According to DFT-r2SCAN, SnTi₂ (space group P6₃/mmc) (T/K = 600) has a median phonon group velocity (heat-carrying modes, minimum-κ direction) of 2.1 km/s and a median phonon scattering time for heat-carrying modes in the direction of poorest heat conduction of 8.4 ps.
According to DFT-r2SCAN, SnIn₄Sb₂Se (space group C2) has an energy relative to the I4̄2m ordering of 8.299 meV atom⁻¹.
At the DFT-r2SCAN level, Pt₉CoZr₂ (space group P4/mmm) shows an electronic density of states at the Fermi level N(EF) of 0.59 per eV per atom.
According to DFT-r2SCAN, ordered Ba₀.₂Ca₀.₈ (space group Immm) has a calculated E_gap of 0.00 eV.
According to DFT-r2SCAN, TaZr₃ (space group Pmmn) has a heat of formation of 0.12 eV/atom.
At the r2SCAN+U level, CaNiO₅As (space group P2₁2₁2₁) shows a Ca-site Vzz of -4.15 ×10²¹ V/m², a quadrupole asymmetry parameter for calcium of 0.36, a magnitude of the Ca quadrupole coupling constant of 4.10 MHz, a highest zero-field quadrupole resonance frequency of the Ca nuclei of 0.867 MHz, a Ni-site Vzz of -2.96 ×10²¹ V/m² and a quadrupole asymmetry parameter for nickel of 0.57.
According to DFT-r2SCAN, Hᵢ in Ni₇Mn (space group Fm3̄m) has an E_bind (single H interstitial) of -0.10 eV and a relaxation volume of one H interstitial of 2.1 Å^3.
According to r2SCAN+rVV10, CdCuCs₂Br₅ (space group Cmc2₁) has a calculated direct band gap of 1.54 eV.
According to DFT-r2SCAN, TlK₂Cs₃F₆ (space group C2/m) has an atomic volume of 23.2 Å³/atom.
According to r2SCAN + spin-orbit coupling, hole carriers in Sn₄CaSe₅ (space group Immm) (remark: The undoped crystal's own electrons and holes change the coefficient by 10 μV/K or more up to 10¹⁸ per cm³ at 300 K, up to 10¹⁹ at 600 K and up to 10¹⁹ at 900 K, and the second set's often at heavier doping and lower temperature too. Those values hang on the gap, and on giving electrons and holes the same relaxation time. r2SCAN usually makes a gap too narrow. HSE06 gives these bands a gap of 0.23 eV) has an absolute Seebeck coefficient S(T = 300 K) at doping level N = 1e+18 cm⁻³ of 230 uV/K, an absolute Seebeck coefficient S(T = 300 K) at doping level N = 1e+19 cm⁻³ of 110 uV/K and an absolute Seebeck coefficient S(T = 300 K) at doping level N = 1e+20 cm⁻³ of 63 uV/K.
At the DFT-r2SCAN level, Ir₉Ta₂Hf (space group P4/mmm) shows a DOS at EF with SOC of 0.43 per eV per atom and an E_coh with spin-orbit coupling of 7.34 eV/atom.
At the r2SCAN+rVV10 level, tetragonal TiSb₂(112) grown on orthorhombic GeSe(100) shows a shortest interfacial contact distance of 2.63 Å and an interfacial dipole shift of 0.43 eV.